First-principles data

When a Si-for-Al substitution in amorphous Al₅₀N₅₀ (site average) is calculated with r²SCAN (remark: the same calculation in HSE06 failed its lab check in oxides; a learned potential made the glass), the transition level above valence band (+1/0) is 2.28 eV, the transition level above valence band (0/-1) is 1.98 eV and the transition level above valence band (+1/-1) is 2.13 eV. We ran PBEsol on CdBeSSe (Pmn2₁, orthorhombic) (+1.6% (001) biaxial strain) and found that its calculated band gap is 1.92 eV. We ran r²SCAN on lanthanum nickel iridium silicide (La₂Ni₃IrSi₄) (P4̄m2, tetragonal) and found that its states at the Fermi level is 0.47 per eV per atom. When Eu migration by the vacancy mechanism in Eu4OBr6 (P63mc) (charge: 2, path: the easiest) is calculated with HSE06 on a learned potential's paths, the migration barrier is 1.77 eV. When TaZn3 (P-6m2) is calculated with MACE-MPA-0 (machine-learned potential), the elastic constant C44 is 39.91 GPa, the Poisson's ratio (Hill average) is 0.397, the longitudinal speed of sound in a polycrystal is 3.519 km/s, the transverse speed of sound in a polycrystal is 1.457 km/s and the elastic Debye temperature is 195.8 K. We ran mBEEF on the (11-20) surface of CdZn4S2Se3 (R3m) (6.0 Å film) and found that its surface ionization energy is 6.25 eV. When the (100) surface plane of intermetallic ZrTaOs (Imma, orthorhombic) is calculated with r²SCAN, the surface energy is 2.75 J/m². When tantalum molybdenum gallium carbide (Ta₃MoGa₂C₂) (P3m1, trigonal) is calculated with r²SCAN, the density of states within about 0.4 eV of the Fermi level is 0.390 states/eV per atom.